Q: What does r²SCAN give for PrFe2Ga8 [Pbam]?
A: The formation energy is -0.28 eV/atom.

Q: What does HSE06 give for Cs2MgU2S6 [C2/m]?
A: The theoretical band gap is 2.32 eV.

Q: What does r2SCAN with HSE06 band edges give for Gd_Cu in Cu2AlBS4 [I-4] (site 2c at 0 0.5 0.25) (remark: 4f levels left out)?
A: The transition level above valence band (+1/0) is 2.23 eV, the transition level above valence band (0/-1) is 2.81 eV and the transition level above valence band (-1/-2) is 2.84 eV.

Task: estimate the r2SCAN+rVV10 result for cubic TiN(100) grown on cubic CdSe(100).
Answer: shortest distance across 2.36 Å and interface dipole -1.22 eV

Q: What does r²SCAN give for Co3Ag4Cu [P2/m]?
A: The reflectance at 589 nm is 63.93 %, the refractive index at 589 nm is 1.945, the extinction coefficient at 589 nm is 3.591, the refractive index at 193 nm is 1.108 and the extinction coefficient at 193 nm is 1.543.

Q: What does r²SCAN give for CrPd9Sb2 [P4/mmm]?
A: The states at the Fermi level per eV per atom of its element (Cr 3d) is 1.87, the states at the Fermi level per eV per atom of its element (Pd 4d) is 0.32, the states at the Fermi level per eV per atom of its element (Sb 5s) is 0.058 and the states at the Fermi level per eV per atom of its element (Sb 5p) is 0.29.

Task: estimate the r²SCAN result for the (110) facet of Mg2RhAu [Fm-3m] (8.9 Å film).
Answer: density of states within about 0.2 eV of the Fermi level 0.424 states/eV per atom

Q: What does LC-ωPBE give for In6NP2As3 [P3m1] (-1% biaxial strain in the (0001) plane)?
A: The volume is 23.6 Å³/atom.

Task: estimate the r²SCAN result for Ni5Pt6Sb [Immm].
Answer: log moment slope with log volume 1.41 and hydrostatic bulk modulus 199 GPa

Q: What does MACE-MPA-0 (machine-learned potential) give for Ag2Au [I4/mmm] (+3% biaxial strain in the (001) plane)?
A: The lowest optical phonon at the zone centre (negative if imaginary) is 78.72 cm⁻¹.

Q: What does r²SCAN give for Pt2Cu2P [Ccc2]?
A: The reflectance (450 nm) is 47 %, the reflectance (550 nm) is 47 %, the reflectance (633 nm) is 45 % and the reflectance (650 nm) is 45 %.

Q: What does r²SCAN give for LaNiP2 [I-4m2]?
A: The volume is 18.4 Å³/atom.

Task: estimate the r²SCAN result for MnCoN2 [P-4m2] (1 + 1 superlattice).
Answer: volume 9.4 Å³/atom

Q: What does LDA give for BC2V6 [R-3] (+1% biaxial strain in the (0001) plane)?
A: The density of states within about 0.2 eV of the Fermi level is 0.891 states/eV per atom.

Task: estimate the r2SCAN+U+rVV10 result for Na3Li3CoBr8 [R-3m].
Answer: electrons per atom (filled shells, Co 3d) 7.3, band centre from the valence band top (filled shells, Co 3d) -3.21 eV, electrons per atom (filled shells, Br 4p) 5.7 and band centre from the valence band top (filled shells, Br 4p) -1.50 eV

Task: estimate the HSE06 result for Hf2ZrNiPd3As4 [Pm].
Answer: theoretical band gap with spin-orbit coupling 0.00 eV

Task: estimate the r²SCAN result for ScMg2Au2 [Pmmn].
Answer: theoretical band gap 0.00 eV

Task: estimate the HSE06 result for Cd3Zn17O20 [P-4].
Answer: formation energy -1.44 eV/atom

Q: What does r2SCAN+U give for CuCrF5 [C2/m]?
A: The mean electron effective mass is 3.50 m_e.

Task: estimate the r²SCAN result for Y3Ga9Al2 [Immm].
Answer: formation energy -0.47 eV/atom

Task: estimate the r2SCAN+rVV10 result for SnSeS [P63mc] (at 600 K).
Answer: lattice thermal conductivity 3.7 W/(m K), isotopically pure lattice thermal conductivity 3.8 W/(m K), lattice thermal conductivity in 100 nm grains 2.8 W/(m K), lattice thermal diffusivity 2.3 mm²/s, isochoric heat capacity 1.66 MJ/(m³ K) and heat capacity weighted anharmonic linewidth percent of frequency 4.6

Task: estimate the r2SCAN+rVV10 result for Na2PbHgBr6 [R3].
Answer: distance to the next valence band 0.55 eV

Q: What does r²SCAN give for BaSrBiO4 [I4mm]?
A: The states at Fermi level with spin-orbit coupling is 0.10 per eV per atom.

Task: estimate the HSE06 result for a neutral B vacancy in SrPd3CuB [P6/mmm] (36-atom cell).
Answer: density of states within about 0.4 eV of the Fermi level 0.221 states/eV per atom

Q: What does HSE06 give for NbVO4 [Cmm2]?
A: The theoretical band gap is 1.90 eV.

Task: estimate the PBEsol result for LaIrAsO [P4/nmm].
Answer: phonon-limited resistivity at 300 K 59.0 μΩ cm

Q: What does r²SCAN give for ZnCr2Se2S2 [F-43m]?
A: The mean on site force constant (Zn) is 100 N/m, the mean on site force constant (Cr) is 181 N/m, the mean on site force constant (Se) is 157 N/m and the mean on site force constant (S) is 146 N/m.

Q: What does HSE06 give for GaAl4P5 [I-4] (+0.8% biaxial strain in the (001) plane)?
A: The theoretical band gap is 2.20 eV.

Task: estimate the r2SCAN with HSE06 band edges result for V_O in Dy2O3 [P-3m1] (site 1a at 0 0 0) (remark: further charges may be stable).
Answer: zero phonon line (hole capture at charge 0) 3.77 eV, mean phonon energy (hole capture at charge 0) 47 meV and emission peak if radiative (hole capture at charge 0) 2.92 eV

Q: What does HSE06 give for PdCd [Pnma]?
A: The density of states within about 0.2 eV of the Fermi level is 0.314 states/eV per atom.

Q: What does r2SCAN+rVV10 give for Pb2CdI6 [P-31m]?
A: The volume is 40.7 Å³/atom.

Task: estimate the r2SCAN with HSE06 band edges result for Sn_Bi in BiSc(BO3)2 [R-3].
Answer: zero phonon line (electron capture at charge 0) 2.75 eV, relaxation energy (electron capture at charge 0) 1.31 eV, mean phonon energy (electron capture at charge 0) 67 meV, lower bound on the Huang Rhys factor (electron capture at charge 0) 19.5, classical barrier to nonradiative capture (electron capture at charge 0) 0.39 eV and emission peak if radiative (electron capture at charge 0) 1.44 eV